Simulation summary

crystal & space group & case & method & formation energy with Fermi level in mid gap [eV] \\
\hline
2H-WS2 & P63/mmc & P on S's site, in the growth that favours it most & r2SCAN+rVV10 with HSE06 band edges & 0.49 \\